DFT results

- Bi1 Cs2 O6 Re1 (No. 160), gap: HSE06, wavelength: 589, thickness: 500: an independent-particle absorption spectrum with spin-orbit coupling (PBE, with HSE06's shift) computed absorption onset relative to the band gap with spin–orbit coupling 0.12 eV, variation of the optical absorption onset with polarisation (SOC included) 0.24 eV, absorption coefficient at 589 nm with SOC 0.00 per μm, solar cell efficiency limit η_max at 500 nm absorber thickness including spin-orbit interaction 0.1 %, SOC-included refractive index at a wavelength of 589 nm 1.98, birefringence at 589 nm with SOC 0.028
- IrTe6Br3 (R-3c), gap: HSE06, wavelength: 589, thickness: 500: an independent-particle absorption spectrum with spin-orbit coupling (PBE, with HSE06's shift) computed absorption onset relative to the band gap with spin–orbit coupling 0.28 eV, variation of the optical absorption onset with polarisation (SOC included) 0.05 eV, absorption coefficient at 589 nm with SOC 16.55 per μm, solar cell efficiency limit η_max at 500 nm absorber thickness including spin-orbit interaction 23.3 %, SOC-included refractive index at a wavelength of 589 nm 4.73, birefringence at 589 nm with SOC 0.669